Q: What does HSE06 give for cubic Sr2RhTiO6 (Fm-3m)?
A: The calculated energy gap for one spin direction is 3.05 eV.

Task: estimate the HSE06 result for Cu2RhCl6 (P-1).
Answer: calculated energy gap for one spin direction 3.21 eV

Q: What does HSE06 give for monoclinic Ba4LaPt3O12 (C2/m)?
A: The calculated energy gap for one spin direction is 3.84 eV.

Q: What does HSE06 give for monoclinic Ca3CmTi4O12 (Pm)?
A: The calculated energy gap for one spin direction is 4.18 eV.

Task: estimate the HSE06 result for tetragonal CuMnSe2 (P-42m).
Answer: calculated energy gap for one spin direction 3.03 eV

Q: What does HSE06 give for monoclinic Ni2MnPtO8 (P2/m)?
A: The calculated energy gap for one spin direction is 2.25 eV.

Q: What does HSE06 give for triclinic FePuF6 (P-1)?
A: The calculated energy gap for one spin direction is 7.89 eV.

Task: estimate the HSE06 result for quadruple perovskite YCu3Mn4O12.
Answer: calculated energy gap for one spin direction 3.32 eV

Task: estimate the HSE06 result for orthorhombic manganese diselenide (Cmce).
Answer: calculated energy gap for one spin direction 1.63 eV